juangodoyite Na2Cu(CO3)2 by r²SCAN → isochoric heat capacity (50 K) 36 J/(mol K), isochoric heat capacity (100 K) 92 J/(mol K), isochoric heat capacity (200 K) 150 J/(mol K), isochoric heat capacity (298 K) 180 J/(mol K), isochoric heat capacity (600 K) 231 J/(mol K), isochoric heat capacity (1000 K) 255 J/(mol K)